Simulation summary

Q: What does r2SCAN give for cubic BaFeGa3 [Pm-3m]?
A: The energy above hull is 126 meV/atom, the cohesive energy is 3.35 eV/atom, the states at Fermi level is 0.34 per eV per atom, the unenhanced Sommerfeld coefficient is 3.95 mJ/(mol K²) and the density is 6.29 g/cm³.

Q: What does r2SCAN give for Ni2In-type Cu2In?
A: The energy above hull is 104 meV/atom, the cohesive energy is 3.33 eV/atom, the states at Fermi level is 0.18 per eV per atom, the unenhanced Sommerfeld coefficient is 1.26 mJ/(mol K²) and the density is 9.00 g/cm³.

Q: What does r²SCAN+rVV10 give for amorphous Si0.69P0.17Ca0.14O1.95 (remark: a learned potential made the glass)?
A: The vibrational entropy at 300 K is 1.82 k_B per atom and the zero-point energy is 101 meV/atom.

Q: What does r²SCAN+rVV10 give for amorphous Ti0.59La0.41O1.79 (remark: a learned potential made the glass)?
A: The vibrational entropy at 300 K is 2.48 k_B per atom and the zero-point energy is 66.2 meV/atom.

Task: estimate the PBEsol+DMFT result for beta′-TiNi2Al.
Answer: electronic heat capacity coefficient γ 10.232 mJ/(mol K²)
Experiment gives TiNi2Al (Fm-3m) a Sommerfeld coefficient of 13.368 mJ/(mol K²) (Heusler).

Q: What does r²SCAN+rVV10 give for monoclinic ordered Zr0.5Ti0.5S2 [C2/m]?
A: The vibrational entropy (50 K) is 7.8 J/(mol K), the vibrational entropy (100 K) is 24.3 J/(mol K), the vibrational entropy (200 K) is 57.6 J/(mol K), the vibrational entropy (298 K) is 83.1 J/(mol K), the vibrational entropy (600 K) is 132.3 J/(mol K) and the vibrational entropy (1000 K) is 169.8 J/(mol K).

Q: What does r2SCAN give for monoclinic Pt2Ag3 [Pm]?
A: The energy above hull is 39 meV/atom, the cohesive energy is 4.02 eV/atom, the states at Fermi level is 0.44 per eV per atom, the unenhanced Sommerfeld coefficient is 5.20 mJ/(mol K²), the density is 14.54 g/cm³ and the formation energy with spin-orbit coupling is -0.015 eV/atom.

Task: estimate the PBEsol+DMFT result for hexagonal TiPtGe [P-6m2].
Answer: electronic heat capacity coefficient γ 4.203 mJ/(mol K²)

Task: estimate the r2SCAN result for tetragonal NbPd5Ag2 [I4/mmm].
Answer: energy above hull 1 meV/atom, cohesive energy 4.36 eV/atom, states at Fermi level 0.33 per eV per atom, unenhanced Sommerfeld coefficient 6.24 mJ/(mol K²) and density 11.13 g/cm³

Task: estimate the r2SCAN result for hexagonal Mg3Ag3Ga2 [P-62m].
Answer: energy above hull 62 meV/atom, cohesive energy 2.54 eV/atom, states at Fermi level 0.23 per eV per atom, unenhanced Sommerfeld coefficient 4.40 mJ/(mol K²) and density 6.09 g/cm³

Task: estimate the r2SCAN result for hexagonal Sr2Mg17 [P63/mmc].
Answer: energy above hull 0.0 meV/atom, cohesive energy 1.77 eV/atom, states at Fermi level 0.45 per eV per atom, unenhanced Sommerfeld coefficient 20.3 mJ/(mol K²) and density 2.00 g/cm³

Q: What does r2SCAN give for α-Ga4GeO8 [C2/m]?
A: The vibrational entropy (50 K) is 8 J/(mol K), the vibrational entropy (100 K) is 43 J/(mol K), the vibrational entropy (200 K) is 131 J/(mol K), the vibrational entropy (298 K) is 214 J/(mol K), the vibrational entropy (600 K) is 402 J/(mol K) and the vibrational entropy (1000 K) is 558 J/(mol K).